Computed values

Task: estimate the HSEsol result for CuTa3O8 (P21/c).
Answer: unit-cell volume 550.6 Å³ and number of formula units Z 4

Task: estimate the EAM (force field) result for Ta2W3Mo (Amm2).
Answer: unit-cell volume 197.6 Å³ and number of formula units Z 2

Task: estimate the r2SCAN meta-GGA result for Be6CdHgS8 (F-43m).
Answer: unit-cell volume 1089 Å³ and number of formula units Z 4

Q: What does DFT-LDA give for GaB2P3 (I-4m2)?
A: The unit-cell volume is 167.2 Å³ and the number of atoms in the cell is 12.